Computed values

Task: estimate the r2SCAN+rVV10 result for Br3Cl2IK6 in C2/m.
Answer: Vzz(I) -2.69 ×10²¹ V/m², iodine electric field gradient (EFG) asymmetry parameter 0.03, modulus of the iodine nuclear quadrupole coupling e²Qq/h 44.8 MHz, highest I NQR frequency 13.4 MHz, Vzz(Cl) 0.194 ×10²¹ V/m² and chlorine electric field gradient (EFG) asymmetry parameter 0.18

Q: What does BLYP give for Mg3O8Sn2Zn in R-3m (remark: doubtful)?
A: The harmonic mean of the directional hole effective masses is 1.960 mₑ.

Q: What does DFT-r2SCAN give for GaSr2Zn in P4/mmm?
A: The ε″ (interband, 3 eV) is 4.1 and the ε″ (interband, 5 eV) is 4.4.

Q: What does DFT-PBEsol give for BiBr6CsLi2 in R-3 (remark: without LO-TO splitting)?
A: The ω_max(Γ) is 256 cm^-1.

Q: What does DFT-r2SCAN give for Dy3TaO7 in C2221?
A: The O rms displacement from equilibrium along a, ⟨u_a²⟩^(1/2), at 298 K is 0.100 angstrom, the square root of the b-axis mean-square displacement of O at 298 K is 0.084 angstrom and the rms displacement of O along c at 298 K is 0.079 angstrom.

Task: estimate the r2SCAN+U result for Ca2MnO7P in Cm (remark: has imaginary modes).
Answer: frequency of the most unstable phonon mode -47 cm^-1, phonon cut-off frequency ν_max 1117 cm^-1 and ωLO,max at Γ 1111 cm^-1

Task: estimate the DFT-r2SCAN result for LiNbO3-type ZnTiO3 in R3c (+1.5% biaxial strain in the (0001) plane).
Answer: static relative permittivity 38.4
In experiments on unstrained ZnTiO3 (R-3), the static permittivity is 19 (ceramic, at 10 GHz).

Q: What does DFT-r2SCAN give for CaCo4Sn6 in I-42m?
A: The ε″ (interband, 0.5 eV) is 24, the ε″ (interband, 0.75 eV) is 6.9, the ε″ (interband, 1 eV) is 10, the ε″ (interband, 1.25 eV) is 17, the ε″ (interband, 1.5 eV) is 19 and the ε″ (interband, 2 eV) is 23.

Task: estimate the DFT-HSE06 result for Sb at the Si position (SbSi) in beta-N4Si3 in P6_3/m (remark: further charges may be stable).
Answer: (+/−) thermodynamic transition level above the valence band edge 2.94 eV, (+/−) thermodynamic transition level below the conduction band edge 2.83 eV, (−/3−) thermodynamic transition level above the valence band edge 5.10 eV and (−/3−) thermodynamic transition level below the conduction band edge 0.67 eV

Q: What does DFT-r2SCAN give for Pt5TiZn2 in I4/mmm?
A: The CIELAB lightness L* is 83, the CIELAB red-green coordinate a* is 2, the CIE b* is 2 and the CIELAB chroma C* is 3.

Task: estimate the DFT-r2SCAN result for NbRu5V4 in P4/mmm.
Answer: shear elastic modulus 97.4 GPa, Young's modulus 259 GPa, Poisson ratio 0.33, crystallographic density Dx 9.58 g/cm³, bulk modulus 252 GPa and universal elastic anisotropy (AU) 0.05

Task: estimate the DFT-r2SCAN result for KTbMo2O8 in Pbcn.
Answer: shear elastic modulus 18.5 GPa, Young's modulus 47.3 GPa, Poisson ratio 0.28, crystallographic density Dx 4.61 g/cm³, bulk modulus 30.3 GPa and universal elastic anisotropy (AU) 1.5

Task: estimate the DFT-r2SCAN result for AlCu3Zn2 in Cmmm.
Answer: ε″ (interband, 0.5 eV) 31, ε″ (interband, 0.75 eV) 12, ε″ (interband, 1 eV) 4.0, ε″ (interband, 1.25 eV) 2.0, ε″ (interband, 1.5 eV) 1.3 and ε″ (interband, 2 eV) 12

Q: What does DFT-r2SCAN give for MoPt31S32 in Imm2?
A: The crystallographic density Dx is 9.91 g/cm³, the energy relative to competing phases is 37 meV per atom, the cohesive energy per atom is 4.84 eV/atom and the DOS at EF is 0.00 per eV per atom.

Task: estimate the DFT-r2SCAN result for CFe2La2Si2 in C2/m.
Answer: Vzz(Si) 3.93 ×10²¹ V/m², silicon electric field gradient (EFG) asymmetry parameter 0.69, Vzz(C) -2.61 ×10²¹ V/m² and carbon electric field gradient (EFG) asymmetry parameter 0.18

Q: What does DFT-HSE06 give for As2Eu2O8Sr in R-3m?
A: The calculated minimum vertical gap between the valence and conduction bands is 2.43 eV.

Task: estimate the DFT-PBEsol result for Be3SeTe3Zn in Pm ((100) in-plane biaxial strain of +2%).
Answer: strain energy per atom 7.262 meV per atom and mean in-plane stress σ∥ (positive = tensile) 2.544 GPa

Q: What does SevenNet-0 (machine-learned potential) give for CdCl6Os in R-3?
A: The softest optical mode frequency at q = 0 (negative if unstable) is 52.36 cm^-1.

Task: estimate the DFT-r2SCAN result for the (100) facet of CrPZr in Pnma (Zr-terminated, with Cr beneath).
Answer: site-projected magnetic moment of the outermost Cr atoms 3.34 Bohr magnetons

Task: estimate the DD-r2SCANH result for neutral antisite Ti on the Ge sublattice (TiGe) (5-fold site) in Ge2O8TiZr in Cm (36-site supercell).
Answer: calculated largest gap near EF 5.621 eV and calculated HOMO-LUMO gap 5.621 eV

Q: What does DFT-r2SCAN give for AlAu3Sr4 in Pmm2?
A: The B0 is 37 GPa.

Q: What does DFT-r2SCAN give for NbRh2Ti3 in P4/mmm?
A: The shear elastic modulus is 42.7 GPa, the Young's modulus is 119 GPa, the Poisson ratio is 0.39, the crystallographic density Dx is 7.88 g/cm³, the bulk modulus is 178 GPa and the universal elastic anisotropy (AU) is 4.7.

Task: estimate the r2SCAN+rVV10 result for CsI3NaRb in P2_1/m.
Answer: Bader partial charge averaged over Cs sites 0.82 e, Bader partial charge averaged over Rb sites 0.82 e, Bader partial charge averaged over Na sites 0.86 e and Bader partial charge averaged over I sites -0.84 e

Task: estimate the r2SCAN+rVV10 shifted to the HSE06 gap result for FrPo2Sc in P6_3/mmc.
Answer: calculated onset–gap separation (E_onset − E_gap) 0.41 eV, optical absorption edge at 10 μm⁻¹ (direct transitions only) 1.82 eV, α_dir(589 nm) 19 per μm and theoretical maximum power conversion efficiency of a 0.5 μm thick solar cell from direct absorption 20.7 %

Q: What does DFT-r2SCAN give for Au5MgSc4 in P4/mmm?
A: The ε″ (interband, 0.5 eV) is 73, the ε″ (interband, 0.75 eV) is 33, the ε″ (interband, 1 eV) is 16, the ε″ (interband, 1.25 eV) is 11, the ε″ (interband, 1.5 eV) is 10 and the ε″ (interband, 2 eV) is 8.3.

Q: What does DFT-r2SCAN give for Ba6Na in P-1?
A: The saturation magnetization is 0.019 T and the spin polarization at the Fermi level is 19 %.

Q: What does DFT-r2SCAN give for Cs2F5OSb in I4mm (remark: without LO-TO splitting)?
A: The ω_max(Γ) is 794 cm^-1.

Task: estimate the LC-ωPBE result for KAlTe2 in C2/c.
Answer: calculated bandgap energy 7.42 eV

Q: What does sX-LDA give for the (100) surface of BeZn4S5 in I-4m2 (5.6 Å film)?
A: The calculated direct band gap is 3.270 eV.

Q: What does r2SCAN+rVV10 give for TeSe2 in C2 (at 600 K)?
A: The median group velocity vg of the heat carriers in the most thermally resistive direction is 0.94 km s⁻¹ and the median heat-carrier lifetime in the least thermally conductive direction is 4.6 ps.

Q: What does DFT-r2SCAN give for B2W3 in P4/mbm?
A: The Vzz(B) is 0.50 ×10²¹ V/m², the boron electric field gradient (EFG) asymmetry parameter is 0.33, the modulus of the boron nuclear quadrupole coupling e²Qq/h is 0.493 MHz and the highest B NQR frequency is 0.251 MHz.

Task: estimate the r2SCAN+rVV10 result for Te4TiZr2 in C2/m.
Answer: volume per atom 26.4 Å3/atom